At the r2SCAN+rVV10 level, InP(110) (F-43m) grown on BaZrO₃(110) (Pm-3m) shows an ideal work of separation of 1.24 J m-2, a smallest cross-interface atomic separation of 2.18 Å and an interface dipole barrier of 1.27 eV.

According to r2SCAN+rVV10, Ag(111) on top of baddeleyite-type HfO₂(111) (remark: this method failed a lab check: a work of adhesion's change between two substrates) has an ideal work of separation of 0.69 J m-2, an effective work of adhesion min(W_sep, 2γ_metal) of 0.69 J m-2 and an angle of contact of 116 deg.

According to r2SCAN+rVV10, In(110) (I4/mmm) grown on NbRh₃(100) (Pm-3m), fit 2 has an ideal work of separation of 3.50 J m-2, a smallest cross-interface atomic separation of 2.61 Å and a contact potential V_c of -0.596 eV.

At the r2SCAN+rVV10 level, Bi₂O₂Se(101) (I4/mmm) grown on PbTiO₃(100) (P4mm) shows an ideal work of separation of 0.93 J m-2, a smallest cross-interface atomic separation of 1.97 Å and an interface dipole barrier of -0.57 eV.

According to r2SCAN+rVV10, R-3m PtCoO2(0001) on P63/mmc SrAgP(0001) (remark: this method failed a lab check: work of separation) has an ideal work of separation of 3.91 J m-2.

According to r2SCAN+rVV10, P63/mmc C(0001) on I4/mmm TiAl3(112) has an ideal work of separation of 0.36 J m-2, a smallest cross-interface atomic separation of 3.58 Å and a contact potential V_c of 0.06 eV.

At the r2SCAN+rVV10 level, Ba₂Nb₅O₉(001) (P4/mmm) grown on BaSnO₃(100) (Pm-3m) (remark: this method failed a lab check: work of separation) shows an ideal work of separation of 2.94 J m-2.

According to r2SCAN+rVV10, Sr(0001) (P6₃/mmc) grown on LaVO₄(001) (P2₁/c) (remark: this method failed a lab check: work of separation) has an ideal work of separation of 1.38 J m-2.